{"compound": "CaVP2O7", "space_group": "P21/c", "method": "r2SCAN+U", "conventional cell volume [Å³]": 525.8, "number of formula units Z": 4, "volume per atom [Å³]": 11.95}
{"compound": "Ga2PN", "space_group": "#123", "method": "PBEsol", "conventional cell volume [Å³]": 53.02, "number of formula units Z": 1, "volume per atom [Å³]": 13.26}